Computed values

Task: estimate the r2SCAN meta-GGA result for Mg3Se2Te(010) surface [Cc] (13.0 Å thick film).
Answer: surface electron affinity 3.2 eV

Q: What does HSE06 hybrid DFT give for AuPdAgF6(101) surface [P42nm] (outermost layer AuF, subsurface F, from the bulk band edges)?
A: The surface electron affinity is 6.2 eV.

Task: estimate the r2SCAN meta-GGA result for the (010) surface of arsenopyrite-type RuSbTe [P21/c] (ending in SbTe over 2 Ru, from the bulk band edges).
Answer: surface electron affinity 4.2 eV

Task: estimate the HSE06 hybrid DFT result for Cu4P3Se4(101) surface [P-1] (outermost layer CuSe, subsurface P, from the bulk band edges).
Answer: surface electron affinity 3.9 eV

Q: What does r2SCAN meta-GGA give for BeHgSe2(101) surface [I-42d] (outermost layer a half-occupied layer of Se, subsurface Hg, from the bulk band edges)?
A: The surface electron affinity is 4.7 eV.

Q: What does r2SCAN meta-GGA give for CuSbSe(100) surface [Pmn21] (3.8 Å thick film)?
A: The surface electron affinity is 4.4 eV.

Q: What does r2SCAN meta-GGA give for Bi2Pt4Ti3Sb2(001) surface [I-42m] (outermost layer a half-occupied layer of Pt, subsurface TiBi2, from the bulk band edges)?
A: The surface electron affinity is 4.0 eV.

Task: estimate the r2SCAN meta-GGA result for Cr4GaNiSe8(111) surface [F-43m] (outermost layer a half-occupied layer of Cr, subsurface Ni, from the bulk band edges).
Answer: surface electron affinity 4.9 eV

Task: estimate the r2SCAN meta-GGA result for ZrHf7O16(101) surface [I-4m2] (outermost layer 2 O, subsurface 2 O and 4 Hf, from the bulk band edges).
Answer: surface electron affinity 2.5 eV

Q: What does HSE06 hybrid DFT give for the (100) face of strontianite (strontium carbonate) (outermost layer CO3, subsurface 2 Sr, from the bulk band edges)?
A: The surface electron affinity is 0.8 eV.

Q: What does HSE06 hybrid DFT give for GaCd2CuSe4(110) surface [I-42m] (outermost layer CuGaSe2, subsurface Cd2Se2, from the bulk band edges)?
A: The surface electron affinity is 4.5 eV.

Task: estimate the HSE06 hybrid DFT result for IrCuCa3O6(010) surface [C2/c] (outermost layer Ca2O2, subsurface Ca, from the bulk band edges).
Answer: surface electron affinity 2.2 eV

Q: What does r2SCAN meta-GGA give for aluminium selenate(0001) surface [R-3] (outermost layer Al, subsurface 3 O and 3 O, from the bulk band edges)?
A: The surface electron affinity is 5.1 eV.

Task: estimate the r2SCAN meta-GGA result for marcasite-type iron diphosphide(101) surface [Pnnm] (outermost layer P, subsurface Fe, from the bulk band edges).
Answer: surface electron affinity 4.5 eV

Task: estimate the HSE06 hybrid DFT result for WSr2O5(11-2) surface [C2/c] (outermost layer O, subsurface 2 O, 2 O and 2 Sr, from the bulk band edges).
Answer: surface electron affinity 3.0 eV

Task: estimate the r2SCAN meta-GGA result for TaY3O7(110) surface [Cmcm] (outermost layer a half-occupied layer of O, subsurface 2 O and Y, from the bulk band edges).
Answer: surface electron affinity 2.2 eV

Q: What does r2SCAN meta-GGA give for WYB4(100) surface [Pbam] (outermost layer B (out of YWB), subsurface B, YW (out of YWB), B, B, B, B, YWB, B, B, YWB and B, from the bulk band edges)?
A: The surface electron affinity is 4.1 eV.

Q: What does HSE06 hybrid DFT give for V2MgO4(101) surface [I41/a] (outermost layer a half-occupied layer of V, subsurface Mg, from the bulk band edges)?
A: The surface electron affinity is 1.4 eV.

Q: What does HSE06 hybrid DFT give for MoZrO5(100) surface [C2/c] (outermost layer O, subsurface O and ZrMoO, from the bulk band edges)?
A: The surface electron affinity is 4.5 eV.

Q: What does r2SCAN meta-GGA give for Mo2InBi3O12(110) surface [C2/c] (outermost layer O, subsurface O, Mo, a half-occupied layer of O, O, O, Bi and Bi, from the bulk band edges)?
A: The surface electron affinity is 5.2 eV.

Task: estimate the HSE06 hybrid DFT result for the (11-1) surface of AgGaSeS [Cc] (ending in Se over Ga, from the bulk band edges).
Answer: surface electron affinity 4.4 eV

Task: estimate the r2SCAN meta-GGA result for TaLa2N3O(100) surface [Immm] (5.9 Å thick film).
Answer: surface electron affinity 1.9 eV

Task: estimate the HSE06 hybrid DFT result for the (101) surface of PbCrO(BO3) [Pnma] (ending in B over Pb, from the bulk band edges).
Answer: surface electron affinity 2.4 eV

Task: estimate the HSE06 hybrid DFT result for a (100) thin film of MgBaAsF (roughly 11 angstroms thick, using the ordered phase's crystallographic axes, outermost arsenic atoms replaced by phosphorus).
Answer: electron affinity 2.0 eV